DFT results

Within r2SCAN, AlAu2Ca in P6_3/mmc is found to have a room-temperature resistivity of 14 uOhm cm.

Within r2SCAN, Ba2InPSb in P2_1/m is found to have an electronic density of states near the Fermi level (within about 0.2 eV) of 0.449 states/eV per atom.

C3Ge3Si4 in R3m was studied in PBEsol, where its heat of formation equals 0.4 eV per atom.

Within PBEsol, CFe6N2 in P-31m (P = 15 GPa) is found to have a net magnetization of 0.9 μ_B/atom.

osmium pentafluoride (OsF5) in P2_1/c was studied in r2SCAN+rVV10, where its ΔE_hull equals 0.0 meV/atom, its cohesive energy of the solid equals 4.12 eV per atom, its calculated density equals 6.09 g/cm3 and its ΔEf with SOC equals -1.948 eV per atom.

Within r2SCAN, BFeW in Pnma is found to have a ρλ product along the least favorable axis of 14.8 ×10⁻¹⁶ Ω m².

CsPbCo2Br8 in R-3 was studied in HSE06, where its calculated direct band gap equals 0.34 eV.

a (110)-oriented As3In4Se surface in I-42m was studied in r2SCAN+rVV10, where its E_surf equals 0.6 J/m².

Within r2SCAN, CuGa2SeS3 in P1 is found to have a Fermi-level density of states of 0.49 per eV per atom.

A lead atom occupying a bismuth lattice site (Pb_Bi) in Bi2F2O9Rb2Se3 in Cm (2a site (0.71, 0, 0.18), most favorable growth conditions for the defect) was studied in r2SCAN with HSE06 band edges, where its ΔEf(q = -1) with the Fermi energy at the VBM equals 1.75 eV.

Within r2SCAN+U, MoO6Zn3 in R3 is found to have a heat of formation of -1.8 eV per atom.

Within HSE06, rock-salt CaO in Fm-3m is found to have an electronic part of the relative permittivity (εel) of 3.34, an optical index n of 1.83, a birefringence δ of 0.000, a reflectance in the transparent region below the gap of 0.086 and an electronic polarizability volume of 2.88 Å³ per formula unit. As measured, it has an electronic permittivity of 3.33 (rocksalt) and a refractive index of 1.838 (free lime in clinker).

Within r2SCAN, Os3Re in P6_3/mmc is found to have a ρλ product along the least favorable axis of 14.9 ×10⁻¹⁶ Ω m².

Within r2SCAN, Al3IrSc6 in P2_1/m is found to have a G of 44.3 GPa, an E-modulus of 113 GPa, a Poisson ratio of 0.27, a calculated density of 4.56 g/cm3, a B of 82.7 GPa and an AU of 0.67.

ClPoPr in P4/nmm was studied in r2SCAN+rVV10, where its electron band mass equals 0.40 mₑ.

Within r2SCAN with HSE06 band edges, interstitial H in CaGa2P2 in P63/mmc (in the growth that favours it most) is found to have a formation energy ΔEf with the Fermi level at the center of the bandgap of 1.42 eV.